First-principles data

r²SCAN+U predicts that Na4VO4 (P-1, No. 2) has a Néel transition temperature of 3.4 K, a T_MF of 4.9 K, a T_CW of -3.3 K, a magnon bandwidth of 3.0 meV, a max. magnon speed of 1.3 km/s and a lowest magnon velocity of 0.74 km/s.
r²SCAN+rVV10 predicts that Fr3TiTe3 (C2/m, No. 12) has an average partial charge on francium by Bader partitioning of 0.76 e, an average partial charge on titanium by Bader partitioning of 1.36 e and an average partial charge on tellurium by Bader partitioning of -1.21 e.
HSE06 (on a learned potential's structures, which DFT didn't relax again where its forces were small, with any size correction from that potential's own relaxations, and in HSE06's lattice) predicts that GeSiO4 (P3121) (ion: H, by: interstitial, directions: 3) has an E_m (H_i, 3D, HSE06) of 0.46 eV.
r²SCAN+rVV10 gives AlB2-type YSi2(10-11)/rhombohedral BiFeO3(11-20) a minimum atom–atom distance between film and substrate of 1.65 angstrom and an interface dipole of -0.390 eV.
r²SCAN predicts that VCrRhPt (I-4m2, No. 119) has a 3d-projected local density of states at the Fermi level per eV per vanadium atom of 0.91, a 3d-projected local density of states at the Fermi level per eV per chromium atom of 0.98, a 4d-projected local density of states at the Fermi level per eV per rhodium atom of 0.47 and a 5d-projected local density of states at the Fermi level per eV per platinum atom of 0.26.
HSE06 gives CaAgAsO4 (Pnma, No. 62) a computed band gap of 3.43 eV.
r²SCAN+rVV10 predicts that C6H4O2NCl (P-1, No. 2) has a N-site V_zz of -9.48 ×10²¹ V/m², an asymmetry parameter of the electric field gradient at N of 0.16, a modulus of the nitrogen nuclear quadrupole coupling e²Qq/h of 4.68 MHz, a highest N NQR frequency of 3.70 MHz, a Cl-site V_zz of 33.9 ×10²¹ V/m² and an asymmetry parameter of the electric field gradient at Cl of 0.17.
r²SCAN predicts that Zr2Zn (I4/mmm, No. 139) has a real part of the dielectric constant at a wavelength of 633 nm of 1.1 and an optical dielectric constant (imaginary part, 633 nm) of 23.
r²SCAN with spin–orbit coupling gives hole transport in Mg2TiTa2N6 (C2/m, No. 12) (remark: The undoped crystal's own electrons and holes change the coefficient by 10 μV/K or more up to 10¹⁸ per cm³ at 900 K, and the second set's often at heavier doping and lower temperature too. Those values hang on the gap, and on giving electrons and holes the same relaxation time. r2SCAN usually makes a gap too narrow. HSE06 gives these bands a gap of 1.65 eV) a thermopower S with 1e+18 carriers/cm³ at 900 K of 658 μV K⁻¹, a thermopower S with 1e+19 carriers/cm³ at 900 K of 525 μV K⁻¹, a thermopower S with 1e+20 carriers/cm³ at 900 K of 333 μV K⁻¹ and a thermopower S with 1e+21 carriers/cm³ at 900 K of 163 μV K⁻¹.
r²SCAN predicts that TaPd12Sn3 (P4/mmm, No. 123) has an interband contribution to ε_2 at 3 eV of 15 and an interband contribution to ε_2 at 5 eV of 6.5.
r²SCAN+rVV10 predicts that BaAg2SnTe4 (I-42m, No. 121) has a heat of formation of -0.62 eV per atom.
r²SCAN predicts that ScPdAgAu (I-4m2, No. 119) has an interband contribution to ε_2 at 3 eV of 15 and an interband contribution to ε_2 at 5 eV of 7.6.
r²SCAN gives Mo4Fe4Si7 (I4/mmm, No. 139) a shear modulus of 120 GPa and a modulus of elasticity of 303 GPa.
r²SCAN+rVV10 predicts that Ce2Sm2C2Br2Cl3 (C2/m, No. 12) has a M_tot (excl. Sm 4f) of 2.1 μB per formula unit, a magnetization excluding the Sm 4f moments of 0.089 T and a degree of spin polarisation at the Fermi energy in per cent (samarium 4f moments omitted) of 8.0.
r²SCAN predicts that Al2S3 (Fddd, No. 70) has a per-atom electron population of the occupied Al(3p) states of 1.7, a per-atom electron population of the occupied S(3p) states of 4.7 and a DOS-weighted average of E − E_VBM over occupied S 3p states of -2.56 eV.
HSEsol+SOC predicts that MgZrPdCu (F-43m) has a computed band gap of 0.00 eV.